Crystal, Symmetry, Functional, Result
Zr2PPo, "R-3m, no. 166", PBEsol, volumetric mass density 7.95 g/cm^3; electronic density of states at the Fermi level N(E_F) 0.50 per eV per atom
Tl3MnF5, P63/mcm, r2SCAN+U, "highest magnetic moment on any atom 4.30 μ_B; magnetisation μ_0M 0.00 T; lowest energy among non-FM spin configurations, referenced to FM -2 meV per magnetic atom"